According to r2SCAN with HSE06 band edges, the Li_i defect in β-LiAsSe2 (defect formation energy minimized over growth conditions) has a ΔHf (EF = E_VBM + Eg/2) of 0.54 eV.

According to r2SCAN+rVV10 with HSE06 band edges, the Li_Hg defect in HgCd2Se2S (Cmc21, orthorhombic) (defect formation energy minimized over growth conditions) has a ΔHf (EF = E_VBM + Eg/2) of 0.32 eV.

At the r2SCAN with HSE06 band edges level, the Si_Al defect in Mg3Al14O24 (Cm, monoclinic) (2a (0.67, 0, 0.67), allowed μi giving the lowest defect ΔHf) shows a ΔHf (EF = E_VBM + Eg/2) of -0.05 eV.

According to r2SCAN with HSE06 band edges, the Al_Zn defect in LaZnSbO (P4/nmm, tetragonal) (defect formation energy minimized over growth conditions) has a ΔHf (EF = E_VBM + Eg/2) of 1.45 eV.